With r²SCAN+D4, we obtain for Ag2BiTeI3 (Amm2) a density of 6.29 g/cm³.

Experiment gives NbN (Fm-3m) a density of 8.47 g/cm³ (cubic, 298 K). Calculations on delta-niobium mononitride with r2SCAN meta-GGA yield a density of 8.28 g/cm³, an energy above competing phases of 230 meV/atom and a states at Fermi level of 0.44 per eV per atom.